r²SCAN + SOC predicts that triclinic AsS2 in P-1, #2 has a S (undoped, highest-σ direction, 900 K) of 365 μV K⁻¹, a S (undoped, second-best conducting axis, 900 K) of -306 μV K⁻¹ and a thermopower S at 900 K (undoped, direction of third-highest electrical conductivity) of -847 μV K⁻¹.
r²SCAN with HSE06 band edges predicts that V_Se in monoclinic RuBiSe in P2_1/c, #14 has a number of unpaired electrons in the -1 charge state of 1 and a number of unpaired electrons in the -2 charge state of 0.00.
r²SCAN with HSE06 band edges gives O_As in tetragonal Ga2CuAsS2 in I-4m2, #119 (at the chemical potential limit most favorable to the defect) a defect formation energy ΔHD,q (q = -1, EF = EV) of 2.04 eV.
DFT (r2SCAN) gives orthorhombic Ni5Co3 in Cmmm, #65 a bulk modulus B0 of 219 GPa.